Computed values

* Y3Rh2In (space group #123): PET-OMAD-S (machine-learned potential) conventional cell volume 128.9 Å³, number of formula units Z 1
* Ti5Ir (space group #65): MACE-MPA-0 (machine-learned potential) conventional cell volume 193.5 Å³, number of atoms in the cell 12